Calculated properties

Within rVV10, CdCoS₂ (P4̄m2, No. 115) (remark: not the ground state) is found to have a magnetic moment of 3.00 μB per formula unit.
Sc₂SnTe (R3̄m, No. 166) was studied in DFT (r2SCAN), where its magnetic moment equals 0.00 μB per formula unit.
Within DFT (r2SCAN), Au₃Pb (I4/mmm, No. 139) is found to have a magnetic moment of 0.00 μB per formula unit.
BIr₃Lu₅ (P6₃/mcm, No. 193) was studied in DFT (r2SCAN), where its magnetic moment equals 0.44 μB per formula unit.
BBrH₄Na₂ (R3m, No. 160) was studied in DFT (r2SCAN), where its magnetic moment equals 0.00 μB per formula unit.
Within hybrid DFT (HSE06), Pb₁₅PdS₃₂ (I4, No. 79) is found to have a magnetic moment of 0.00 μB per formula unit.
Within DFT (r2SCAN), Ag₂BiPd₅ (I4/mmm, No. 139) is found to have a magnetic moment of 0.00 μB per formula unit.
Within r²SCAN+rVV10, CeK₃Sb₂Te₆ (C2/m, No. 12) is found to have a magnetic moment of 1.00 μB per formula unit.
AgCu₂F₇Mn (C2/m, No. 12) was studied in DFT (r2SCAN) (remark: another spin order may be lower), where its magnetic moment equals 6.25 μB per formula unit.
Within DFT (r2SCAN), CPd₂ (R3̄m, No. 166) is found to have a magnetic moment of 0.00 μB per formula unit.
Within r²SCAN+rVV10, H₃PO₄ (phosphoric acid) (R3, No. 146) is found to have a magnetic moment of 0.00 μB per formula unit.
Within hybrid DFT (HSE06), FLi₇N₂ (R3̄m, No. 166) is found to have a magnetic moment of 0.00 μB per formula unit.